Calculated properties

[TM] CaCdHgF6 [Imm2]: unit-cell volume = 246.0 Å³, number of formula units Z = 2
[MACE-MPA-0 (machine-learned potential)] Sn2Ge2C [Cm] (remark: doubtful: it relaxed to a cell whose proportions differ from the given one's by over 8%): unit-cell volume = 436.2 Å³, number of atoms in the cell = 20
[r2SCAN] GeSi [R-3m]: unit-cell volume (hexagonal axes) = 513.8 Å³, number of formula units Z = 12
[r2SCAN] TaCuZn2 [P4/mmm]: unit-cell volume = 56.64 Å³, number of atoms in the cell = 4
[r²SCAN+D3(BJ)] Cu2SbNS8 [C2]: unit-cell volume = 556.3 Å³, number of formula units Z = 2
[r2SCAN] L12 AuCu3 [Pm-3m]: unit-cell volume = 52.24 Å³, number of formula units Z = 1
[HSE06] pyrochlore Pt2In2O7: unit-cell volume = 985.6 Å³, number of formula units Z = 8, volume per atom = 11.20 Å³
[PBEsol] InAlB2Sb3P [Pmm2]: unit-cell volume (Z = 1) = 176.5 Å³
[r2SCAN] chalcopyrite copper aluminium disulphide [I-42d]: unit-cell volume = 293.8 Å³, number of atoms in the cell = 16, volume per atom = 18.36 Å³
[r2SCAN] MoNi2Pd [P4/mmm]: unit-cell volume (4 atoms) = 51.28 Å³
[PET-OMat-S (machine-learned potential)] Nb3W4Mo [Cmm2]: unit-cell volume = 269.8 Å³, number of formula units Z = 2
[PBEsol] ullmannite-type PdSbSe: unit-cell volume = 251.6 Å³, number of formula units Z = 4
[r2SCAN] Sr2Au8Bi [C2/m]: unit-cell volume = 492.1 Å³, number of formula units Z = 2, volume per atom = 22.37 Å³
[HSE06] WMoIrCo [Pmmm]: unit-cell volume = 54.72 Å³, number of formula units Z = 1
[PBEsol] LiSr3SbO6 [R-3c]: unit-cell volume (hexagonal axes, 66 atoms) = 921.6 Å³
[r²SCAN+rVV10] Ag4TeSe5 [P-1]: unit-cell volume = 454.0 Å³, number of formula units Z = 2